DFT (r2SCAN) run on CaAu₄Sn₅ [Immm, #71] finished: electrons per atom (filled shells, Au 5d) = 9.6, band centre from the Fermi level (filled shells, Au 5d) = -5.16 eV, electrons per atom (filled shells, Sn 5s) = 1.7, band centre from the Fermi level (filled shells, Sn 5s) = -7.19 eV, electrons per atom (filled shells, Sn 5p) = 2.7, band centre from the Fermi level (filled shells, Sn 5p) = -3.18 eV
DFT (r2SCAN) run on Y₃NiSn₇ [Amm2, #38] finished: electrons per atom (filled shells, Sn 5p) = 2.7, band centre from the Fermi level (filled shells, Sn 5p) = -3.14 eV
DFT (r2SCAN) run on Y₂PdGe₃ [Pmm2, #25] finished: electrons per atom (filled shells, Ge 4p) = 3.0, band centre from the Fermi level (filled shells, Ge 4p) = -3.38 eV
DFT (r2SCAN) run on YFeGa₂ [Cmmm, #65] finished: electrons per atom (filled shells, Ga 4p) = 2.4, band centre from the Fermi level (filled shells, Ga 4p) = -2.71 eV